DFT results

monoclinic SnCr2Si3 (space group C2); r2SCAN; unit-cell volume: 161.2 Å³; number of atoms in the cell: 12; volume per atom: 13.44 Å³
tetragonal SnMgAg2S4 (space group P-42m); r2SCAN; unit-cell volume: 191.0 Å³; number of atoms in the cell: 8
TiMoCu (space group P4/nmm); EAM (force field); unit-cell volume (Z = 2): 91.03 Å³
trigonal Mn2LiK3Cl9 (space group P-3m1); r2SCAN+U; unit-cell volume (15 atoms): 363.4 Å³
orthorhombic Al2GaN3 (space group Cmcm); PBE; unit-cell volume: 251.8 Å³; number of formula units Z: 4
tetragonal Sn2CGe (space group P-4m2); PBEsol; unit-cell volume (Z = 1): 86.56 Å³
Be2SiS4 (space group I-42m); r2SCAN+rVV10; unit-cell volume: 236.2 Å³; number of atoms in the cell: 14; volume per atom: 16.87 Å³
hexagonal InMg2N (space group P63/mmc); r2SCAN; unit-cell volume (8 atoms): 135.8 Å³; volume per atom: 16.98 Å³
trigonal Ga2AlCo2 (space group P-3m1); PBEsol; unit-cell volume: 66.19 Å³; number of formula units Z: 1
cubic VTaSc6O2 (space group Fm-3m); r2SCAN; unit-cell volume: 694.2 Å³; number of formula units Z: 4
Zr2Ti2SeS7 (space group Cm); rev-vdW-DF2; unit-cell volume: 505.9 Å³; number of atoms in the cell: 24
cubic Ni6La12Si (space group Im-3); r2SCAN; unit-cell volume (Z = 2): 1040 Å³; volume per atom: 27.38 Å³